formula  space group  case  method  remark  result
potassium barium copper antimonide KBaCu2Sb2  P-3m1  (0001) surface plane  r2SCAN+rVV10  -  E_vac − EF 1.65 eV
intermetallic VCr2Ir5  Immm  -  DFT (r2SCAN)  -  ε2 at 3 eV excluding the intraband (Drude) term 27; ε2 at 5 eV excluding the intraband (Drude) term 8.5
lanthanum zirconium niobium oxide LaZrNbO6  P-31c  -  TM  doubtful  CBM effective mass 2.98 mₑ
NiTcSb2O6  C2/c  -  r2SCAN+U  -  r2SCAN+U BTE phonon MFP at 50% thermal conductivity accumulation at 300 K 40.1 nm; four-phonon scattering fraction for heat-carrying modes at 300 K from the Boltzmann transport equation with r2SCAN+U 5.2 %
Zr4CN3  I4/mmm  start: r²SCAN  G₀W₀@r2SCAN  -  excited-electron lifetime at 2 eV from one-shot GW 8.8 fs; mean free path for inelastic scattering of 2 eV electrons at the G0W0 level 7.4 nm; hot-hole lifetime at 2 eV (G0W0) 11.1 fs; G0W0 hole inelastic mean free path at 2 eV 7.0 nm; mean free path for inelastic scattering of 5 eV electrons at the G0W0 level 1.2 nm
tantalum copper gallium carbide Ta4CuGaC2  P-6m2  -  DFT (r2SCAN)  -  spectral reflectance R(λ) at 450 nm 43 %; spectral reflectance R(λ) at 550 nm 47 %; spectral reflectance R(λ) at 633 nm 55 %; spectral reflectance R(λ) at 650 nm 55 %
ordered Hf0.5Zr0.5Fe2  F-43m  -  DFT (r2SCAN)  -  B0 144 GPa
kappa-phase Hf9W4B  -  -  DFT (PBEsol)  -  G-modulus 69 GPa; elastic modulus 180 GPa
intermetallic TiRu5Al4  P4/mmm  at 5 GPa  PET-OMat-S (machine-learned potential)  -  volume per atom 13.5 Å3/atom
silver copper nickel oxide AgCuNi2O4  P-6m2  -  DFT (r2SCAN)  -  mean density of states in a window of roughly ±0.2 eV centred on EF 0.417 states/eV per atom; spin polarization ratio near the Fermi energy 100 %; GH 32.03 GPa; VRH Young's modulus 90.37 GPa; elastic tensor component C11 183.9 GPa; elastic tensor component C12 145.1 GPa
YB3O6  Ibam  Mg on Y's site, in the growth that favours it most  r2SCAN with HSE06 band edges  further charges may be stable  defect formation energy E^f for a mid-gap Fermi level 1.07 eV
AgBiSCl2  Cmcm  self-trapped hole  DFT (r2SCAN)  -  trapping energy E_trap 0.19 eV; energy level above the valence band maximum 0.62 eV; structural distortion energy ΔE_dist 0.43 eV